DFT results

ZrW2N4 (C2/m, #12) | r2SCAN+rVV10 | net moment 0.00 μB/formula unit
LaBiZnO4 (P-42_1m, #113) | r2SCAN+rVV10 | net moment 0.00 μB/formula unit
HoFeO3 perovskite | r2SCAN+U (remark: 4f moments left out) | net moment 0.00 μB/formula unit
FeSeO4 (Cmcm, #63) | HISS (remark: not the ground state; doubtful: it relaxed to a cell whose proportions differ from the given one's by over 8%) | net moment 4.00 μB/formula unit